Task: estimate the DFT (r2SCAN) result for SrFe4Sn6 (Fmm2, orthorhombic).
Answer: iron 3d occupation number per atom 6.8, occupied Fe 3d band center relative to the Fermi level -2.76 eV, tin 5s occupation number per atom 1.6, occupied Sn 5s band center relative to the Fermi level -7.41 eV, tin 5p occupation number per atom 2.8 and occupied Sn 5p band center relative to the Fermi level -3.14 eV

Task: estimate the DFT (r2SCAN) result for Fe8Ge (I4/mmm, tetragonal).
Answer: iron 3d occupation number per atom 6.8, occupied Fe 3d band center relative to the Fermi level -2.62 eV, germanium 4s occupation number per atom 1.5, occupied Ge 4s band center relative to the Fermi level -9.93 eV, germanium 4p occupation number per atom 3.4 and occupied Ge 4p band center relative to the Fermi level -4.63 eV

Task: estimate the DFT (r2SCAN) result for Sc3RhGa3Ge2 (P-62m, hexagonal).
Answer: gallium 4p occupation number per atom 2.3, occupied Ga 4p band center relative to the Fermi level -4.11 eV, germanium 4s occupation number per atom 1.3, occupied Ge 4s band center relative to the Fermi level -9.52 eV, germanium 4p occupation number per atom 3.1 and occupied Ge 4p band center relative to the Fermi level -3.59 eV

Q: What does r2SCAN+rVV10 give for B2 tin monotelluride?
A: The tin 5s occupation number per atom is 1.9, the occupied Sn 5s band center relative to the Fermi level is -6.28 eV, the tin 5p occupation number per atom is 1.9, the tellurium 5s occupation number per atom is 1.9, the occupied Te 5s band center relative to the Fermi level is -10.93 eV and the tellurium 5p occupation number per atom is 4.2.

Q: What does DFT (r2SCAN) give for Ca2AgAu3Sn4 (P-4m2, tetragonal)?
A: The silver 4d occupation number per atom is 9.8, the occupied Ag 4d band center relative to the Fermi level is -5.15 eV, the gold 5d occupation number per atom is 9.7, the occupied Au 5d band center relative to the Fermi level is -5.07 eV, the tin 5s occupation number per atom is 1.6 and the occupied Sn 5s band center relative to the Fermi level is -7.46 eV.

Task: estimate the r2SCAN+rVV10 result for RbPu3I8 (R-3m, rhombohedral).
Answer: rubidium 4p occupation number per atom 6.0, occupied Rb 4p band center relative to the Fermi level -12.04 eV, plutonium 6d occupation number per atom 1.6, plutonium 5f occupation number per atom 5.7, occupied Pu 5f band center relative to the Fermi level -0.70 eV and iodine 5p occupation number per atom 5.3

Task: estimate the r2SCAN+U result for Ag2Ni2AsO6 (C2/m, monoclinic).
Answer: arsenic 4p occupation number per atom 1.1, occupied As 4p band center relative to the Fermi level -6.17 eV, oxygen 2p occupation number per atom 5.0 and occupied O 2p band center relative to the Fermi level -3.73 eV

Task: estimate the r2SCAN+rVV10 result for HgSn2Bi2 (P4/mbm).
Answer: bismuth 6s occupation number per atom 1.8, occupied Bi 6s band center relative to the Fermi level -10.75 eV, bismuth 6p occupation number per atom 3.1 and occupied Bi 6p band center relative to the Fermi level -2.75 eV

Q: What does r2SCAN+rVV10 give for 2,5-dithiobiurea (C2/c, monoclinic)?
A: The carbon 2p occupation number per atom is 2.0, the carbon 2p band centre (filled states only, valence band top at zero) is -6.21 eV, the hydrogen 1s occupation number per atom is 0.5, the hydrogen 1s band centre (filled states only, valence band top at zero) is -8.19 eV, the nitrogen 2p occupation number per atom is 3.8 and the nitrogen 2p band centre (filled states only, valence band top at zero) is -6.10 eV.

Q: What does DFT (r2SCAN) give for SrCuAl3 (I4mm)?
A: The copper 3d occupation number per atom is 9.7, the occupied Cu 3d band center relative to the Fermi level is -3.39 eV, the aluminum 3p occupation number per atom is 2.4 and the occupied Al 3p band center relative to the Fermi level is -2.68 eV.

Q: What does r2SCAN+rVV10 give for TeI3Br (Pmn2_1, orthorhombic)?
A: The tellurium 5s occupation number per atom is 1.9, the tellurium 5s band centre (filled states only, valence band top at zero) is -11.43 eV, the tellurium 5p occupation number per atom is 3.4, the iodine 5p occupation number per atom is 5.1, the iodine 5p band centre (filled states only, valence band top at zero) is -1.75 eV and the bromine 4p occupation number per atom is 5.3.

Q: What does r2SCAN+U give for Ra4YMn3O12 (R-3m, rhombohedral)?
A: The yttrium 4d occupation number per atom is 1.4, the occupied Y 4d band center relative to the Fermi level is -2.54 eV, the manganese 3d occupation number per atom is 4.8, the occupied Mn 3d band center relative to the Fermi level is -3.52 eV, the oxygen 2p occupation number per atom is 5.1 and the occupied O 2p band center relative to the Fermi level is -1.93 eV.

Task: estimate the DFT (r2SCAN) result for CuSb (Cmcm, orthorhombic).
Answer: copper 3d occupation number per atom 9.7, occupied Cu 3d band center relative to the Fermi level -3.30 eV, antimony 5s occupation number per atom 1.8, occupied Sb 5s band center relative to the Fermi level -9.31 eV, antimony 5p occupation number per atom 3.5 and occupied Sb 5p band center relative to the Fermi level -3.38 eV

Task: estimate the r2SCAN+rVV10 result for C15H26Br2N2Zn (P1, triclinic).
Answer: carbon 2p occupation number per atom 3.0, carbon 2p band centre (filled states only, valence band top at zero) -4.63 eV, bromine 4p occupation number per atom 5.7 and bromine 4p band centre (filled states only, valence band top at zero) -1.01 eV

Q: What does DFT (r2SCAN) give for Ba3Ir4Si16 (I4/mmm, tetragonal)?
A: The barium 5p occupation number per atom is 5.9, the occupied Ba 5p band center relative to the Fermi level is -13.14 eV, the iridium 5d occupation number per atom is 8.2, the occupied Ir 5d band center relative to the Fermi level is -3.57 eV, the silicon 3p occupation number per atom is 2.8 and the occupied Si 3p band center relative to the Fermi level is -3.77 eV.

Task: estimate the DFT (r2SCAN) result for La4PdAu (P4/mcc).
Answer: lanthanum 5d occupation number per atom 2.2, occupied La 5d band center relative to the Fermi level -1.31 eV, lanthanum 4f occupation number per atom 0.1, occupied La 4f band center relative to the Fermi level -1.42 eV, palladium 4d occupation number per atom 9.2 and occupied Pd 4d band center relative to the Fermi level -3.31 eV

Task: estimate the DFT (r2SCAN) result for CaAu3Al3 (P2_1/m, monoclinic).
Answer: gold 5d occupation number per atom 9.6, occupied Au 5d band center relative to the Fermi level -5.63 eV, aluminum 3p occupation number per atom 2.4 and occupied Al 3p band center relative to the Fermi level -4.15 eV

Task: estimate the DFT (r2SCAN) result for ZrNbMn (I4mm, tetragonal).
Answer: zirconium 4d occupation number per atom 3.1, occupied Zr 4d band center relative to the Fermi level -1.65 eV, niobium 4d occupation number per atom 4.4, occupied Nb 4d band center relative to the Fermi level -1.86 eV, manganese 3d occupation number per atom 5.6 and occupied Mn 3d band center relative to the Fermi level -2.57 eV

Q: What does DFT (r2SCAN) give for NaIrTl2H6 (P-3m1, trigonal)?
A: The iridium 5d occupation number per atom is 8.0, the iridium 5d band centre (filled states only, valence band top at zero) is -1.86 eV, the thallium 6s occupation number per atom is 1.9, the thallium 6s band centre (filled states only, valence band top at zero) is -3.72 eV, the thallium 6p occupation number per atom is 1.0 and the thallium 6p band centre (filled states only, valence band top at zero) is -2.49 eV.

Task: estimate the DFT (r2SCAN) result for La4NiGe2 (P2_1/m, monoclinic).
Answer: germanium 4s occupation number per atom 1.4, occupied Ge 4s band center relative to the Fermi level -8.01 eV, germanium 4p occupation number per atom 3.0 and occupied Ge 4p band center relative to the Fermi level -1.80 eV

Task: estimate the DFT (r2SCAN) result for HoPtSn (P-62m, hexagonal).
Answer: tin 5p occupation number per atom 2.9 and occupied Sn 5p band center relative to the Fermi level -3.34 eV

Task: estimate the DFT (r2SCAN) result for MnNiGa2 (P4/mmm, tetragonal).
Answer: gallium 4p occupation number per atom 2.5 and occupied Ga 4p band center relative to the Fermi level -4.40 eV

Q: What does r2SCAN+rVV10 give for Rb2CuAuBr6 (I4/mmm)?
A: The bromine 4p occupation number per atom is 5.5 and the bromine 4p band centre (filled states only, valence band top at zero) is -2.52 eV.

Task: estimate the r2SCAN+U result for HfV2O6 (C2/m).
Answer: hafnium 5d occupation number per atom 1.6, hafnium 5d band centre (filled states only, valence band top at zero) -5.10 eV, vanadium 3d occupation number per atom 3.0, vanadium 3d band centre (filled states only, valence band top at zero) -3.93 eV, oxygen 2p occupation number per atom 4.9 and oxygen 2p band centre (filled states only, valence band top at zero) -4.28 eV